DFT results

r2SCAN+rVV10 predicts that the ML SnSe/Ti₃C₂Cl₂ interface has a rigid work of separation of 0.275 J/m², an interfacial separation d_int of 3.37 Å, a contact work function of 4.52 eV and an E_vac(with sheet) − E_vac(without sheet) of 0.00438 eV.